Computed values

PBE0 run on YbB6 [Pm-3m] finished: net magnetic moment = 0.00 μB per formula unit
DFT-PBE run on antiperovskite Co3ZnN finished: magnetic moment per formula unit = 2.92 μB
PBE+U run on GdHfF7 [P21] (remark: other calculations of this phase find no net moment) finished: total spin moment = 7.00 μB per formula unit
BEEF-vdW run on Fe4Co2PtNi3 [Amm2] (remark: another spin order may be lower) finished: magnetic moment per formula unit = 16.38 μB
DFT-r2SCAN run on CaLuPd2 [P4/mmm] finished: total spin moment = 0.00 μB/formula unit
r²SCAN+rVV10 run on Ra3B2Se6 [R-3c] finished: net magnetic moment = 0.00 μB/formula unit
DFT-PBE run on MnNi2In [Fm-3m] finished: magnetic moment = 4.27 μB per formula unit
r²SCAN+rVV10 run on BaIn2GeN4 [I-42m] finished: magnetic moment = 0.00 μB/formula unit
r²SCAN+rVV10 run on TlLaMnO4 [P4/nmm] (remark: the magnetic order is undecided) finished: magnetic moment = 3.00 μB per formula unit
r²SCAN+U run on Ni5F12 [Cmmm] (remark: the magnetic order is undecided) finished: net magnetic moment = 4.00 μB/formula unit
r²SCAN+U run on CuVF5 [C2/c] finished: total magnetic moment per formula unit = 0.00 μB
r²SCAN+rVV10 run on SmScS3 [Cmcm] (remark: 4f moments left out) finished: net moment per formula unit = 0.00 μB
r²SCAN+rVV10 run on NaSiB5 [P4mm] finished: total spin moment = 0.00 μB/formula unit
DFT-r2SCAN run on Yb2ZrS4 [C2/m] finished: M_tot = 0.00 μB per formula unit
r²SCAN+rVV10 run on Cs6AuSbPo [P-6] finished: magnetic moment = 0.00 μB per formula unit
DFT-r2SCAN run on CuZn2GaTe4 [I-42m] finished: net magnetic moment = 0.00 μB per formula unit
SCAN run on rutile VO2 [P42/mnm] finished: net magnetic moment = 1.00 μB per formula unit
HSEsol run on BiMg2O2(PO4) [Cmcm] finished: M_tot = 0.00 μB per formula unit
DFT-r2SCAN run on SrVF5 [C2/c] finished: total magnetic moment = 0.00 μB/formula unit
DFT-r2SCAN run on PtGaGe [Pnma] finished: total magnetization per formula unit = 0.00 μB
r²SCAN-L run on VMnIrPt [Pmmm] (remark: doubtful; another spin order may be lower) finished: total magnetic moment per formula unit = 1.75 μB
DFT-r2SCAN run on LiMnPdAs [Cmme] finished: magnetic moment = 0.00 μB per formula unit
r²SCAN+U+rVV10 run on NaCu2O4 [I41/a] finished: net moment = 1.00 μB/formula unit
DFT-r2SCAN run on Be2OS [I-42d] finished: total magnetic moment = 0.00 μB per formula unit